formula; space group; functional; result
Mg3ZnSe2Te2; Pmm2, #25; PET-MAD-S 1.6 (machine-learned potential); "conventional cell volume 230.0 Å³; number of formula units Z 1"
francium copper chloride FrCuCl2; Cmcm, #63; r2SCAN+rVV10; "conventional cell volume 433.0 Å³; number of formula units Z 4"
lanthanum cobalt silicide LaCoSi; P4/nmm, #129; DFT (PBEsol); "conventional cell volume (6 atoms) 114.5 Å³; volume per atom 19.09 Å³"
Li3AmTe3; R-3; r2SCAN+rVV10; conventional cell volume (hexagonal axes, 42 atoms) 1189 Å³
α-MgCl2; R-3m; DFT-LDA; "conventional cell volume (hexagonal axes) 187.1 Å³; number of formula units Z 3"
lithium magnesium phosphide Li4MgP2; Pmm2, #25; LAK; conventional cell volume (7 atoms) 107.2 Å³
WC-type ReC; -; r2SCAN meta-GGA; "conventional cell volume (Z = 1) 19.96 Å³; volume per atom 9.980 Å³"
Sr2ZnSeO6; Fm-3m; HSEsol; "conventional cell volume 451.3 Å³; number of atoms in the cell 40"